{"formula": "ZnAg2SiTe4", "sg": "I-4, No. 82", "xc": "r²SCAN+rVV10", "shear modulus G [GPa]": 16.9, "E-modulus [GPa]": 45.6, "transverse contraction ratio": 0.35, "volumetric mass density [g/cm³]": 5.80, "K [GPa]": 50.1, "Ranganathan–Ostoja-Starzewski anisotropy index": 0.83}
{"formula": "Pt18Te17", "sg": "Cm", "xc": "r²SCAN+rVV10", "shear modulus G [GPa]": 25, "E-modulus [GPa]": 65}
{"formula": "BaSF", "sg": "C2/m, No. 12", "xc": "r2SCAN", "shear modulus G [GPa]": 23.2, "E-modulus [GPa]": 59.9, "transverse contraction ratio": 0.29, "volumetric mass density [g/cm³]": 4.57, "K [GPa]": 47.1, "Ranganathan–Ostoja-Starzewski anisotropy index": 0.46}
{"formula": "RuMn2N", "sg": "R3m, No. 160", "xc": "r2SCAN", "shear modulus G [GPa]": 109, "E-modulus [GPa]": 269, "transverse contraction ratio": 0.23, "volumetric mass density [g/cm³]": 8.34, "K [GPa]": 168, "Ranganathan–Ostoja-Starzewski anisotropy index": 0.08}
{"formula": "Ca4TlO5", "sg": "I4/m, No. 87", "xc": "r²SCAN+rVV10", "shear modulus G [GPa]": 68, "E-modulus [GPa]": 170}
{"formula": "PdLaSb", "sg": "P63/mmc, No. 194", "xc": "r²SCAN+rVV10", "shear modulus G [GPa]": 35, "E-modulus [GPa]": 93}
{"formula": "Y2Ga3Al", "sg": "Cm", "xc": "r2SCAN", "shear modulus G [GPa]": 57.0, "E-modulus [GPa]": 138, "transverse contraction ratio": 0.22, "volumetric mass density [g/cm³]": 5.64, "K [GPa]": 80.4, "Ranganathan–Ostoja-Starzewski anisotropy index": 0.43}
{"formula": "AlSc5N6", "sg": "C2/m, No. 12", "xc": "r2SCAN", "shear modulus G [GPa]": 163, "E-modulus [GPa]": 391}
{"formula": "HfMg2Sc", "sg": "P4mm, No. 99", "xc": "r2SCAN", "shear modulus G [GPa]": 43.7, "E-modulus [GPa]": 105, "transverse contraction ratio": 0.20, "volumetric mass density [g/cm³]": 4.97, "K [GPa]": 58.2, "Ranganathan–Ostoja-Starzewski anisotropy index": 1.3}
{"formula": "TeSeO4", "sg": "Ima2, No. 46", "xc": "r2SCAN", "shear modulus G [GPa]": 22, "E-modulus [GPa]": 55}
{"formula": "AlZnCuPd", "sg": "F-43m, No. 216", "xc": "r2SCAN", "shear modulus G [GPa]": 42.5, "E-modulus [GPa]": 117, "transverse contraction ratio": 0.37, "volumetric mass density [g/cm³]": 8.10, "K [GPa]": 151, "Ranganathan–Ostoja-Starzewski anisotropy index": 6.3}
{"formula": "SiP", "sg": "R-3m, No. 166", "xc": "r²SCAN+rVV10", "shear modulus G [GPa]": 33.0, "E-modulus [GPa]": 78.8, "transverse contraction ratio": 0.19, "volumetric mass density [g/cm³]": 2.39, "K [GPa]": 29.8, "Ranganathan–Ostoja-Starzewski anisotropy index": 5.4, "expt.": "SiP (Cmc21): density = 2.4 g/cm³ (powder)"}